Simulation summary

- Zr6CO (R32): r2SCAN mean interband ε2 from 800 to 2500 nm 37
- La$_3$YO$_6$ (P3m1, no. 156): PBEsol formation energy -3.48 eV/atom
- Im-3m Ta(110) on P42/mnm CrO2(100): r²SCAN+rVV10 work of separation 4.60 J/m², shortest distance across 2.04 Å, contact potential -1.42 eV
- ScGaO$_3$ (P6$_3$/mmc, no. 194): r2SCAN (remark: without LO-TO splitting) highest zone-center phonon frequency 692 cm-1
- CuPdTe$_3$ (P2$_1$/m, no. 11): r²SCAN+rVV10 states at Fermi level with spin-orbit coupling 0.40 per eV per atom
- Ba$_4$Al$_5$(0001) surface (P6$_3$/mmc, no. 194), Ba termination above Al: r2SCAN work function 2.11 eV
- Hf$_6$Ge (C2/m, no. 12): r2SCAN (remark: the magnetic order is undecided) largest atomic moment 0.14 μB, magnetisation 0.01 T, size of the spin polarisation at Fermi level 0.00 %
- Ag4Ga3 (R-3): r2SCAN interband ε2 (0.5 eV) 141, interband ε2 (0.75 eV) 88, interband ε2 (1 eV) 69, interband ε2 (1.25 eV) 53, interband ε2 (1.5 eV) 38, interband ε2 (2 eV) 20
- Sc$_3$Cu$_2$Ga$_3$ (Cmcm, no. 63): r2SCAN formation energy -0.57 eV/atom
- C$_9$H$_7$Mo$_2$N$_7$O$_6$ (P$\bar{1}$, no. 2): r²SCAN+rVV10 shear modulus 9.9 GPa, Young's modulus 25.4 GPa, Poisson ratio 0.29, density 2.46 g/cm³, hydrostatic bulk modulus 12.3 GPa, universal anisotropy index 15
- Cr (Pm$\bar{3}$n, no. 223), substitutional Al (12-fold site), substituted fraction x = 1/32: r2SCAN lattice constant a 4.517 Å, mean distance from the doped site to its 12 nearest neighbours 2.550 Å, change in volume per atom 0.549 %
- CaPd$_2$Si$_2$ (I4/mmm, no. 139): r2SCAN net magnetic moment 0.00 μB/atom
- TlAuBr$_6$ (P$\bar{1}$, no. 2): r²SCAN+rVV10 electrons per atom (filled shells, Tl 6s) 1.2, band centre from the valence band top (filled shells, Tl 6s) -5.71 eV, electrons per atom (filled shells, Tl 6p) 1.4, electrons per atom (filled shells, Au 5d) 9.2, band centre from the valence band top (filled shells, Au 5d) -3.73 eV, electrons per atom (filled shells, Br 4p) 5.2
- Y$_3$VO$_6$ (R$\bar{3}$, no. 148), T = 300 K: r²SCAN+U lattice thermal conductivity within one 100 nm grain (a) 3.6 W/(m K), lattice thermal conductivity within one 100 nm grain (b) 3.6 W/(m K), lattice thermal conductivity within one 100 nm grain (c) 3.2 W/(m K)
- Ag$_2$SiS$_3$(001) on a BeS(100) substrate: r²SCAN+rVV10 work of separation 0.972 J/m², shortest distance across 2.04 Å, interface dipole -0.438 eV
- CaY$_4$Pd$_5$ (P4/mmm, no. 123): r2SCAN elastic constant (C11) 133 GPa, elastic constant (C12) 59.8 GPa, elastic constant (C13) 56.8 GPa, elastic constant (C33) 133 GPa, elastic constant (C44) 27.8 GPa, elastic constant (C66) 30.9 GPa